Computed values

At the DFT (LDA) level, Y2Co5As2 (space group P4/mmm) shows an orbital magnetic moment of the most magnetic element of 0.010 μ_B, a Poisson's ratio from the Hill-averaged bulk and shear moduli of 0.299, a polycrystalline P-wave velocity of 5.462 km/s, a polycrystalline shear wave velocity of 2.927 km/s and a Debye temperature from elastic constants of 402.9 K.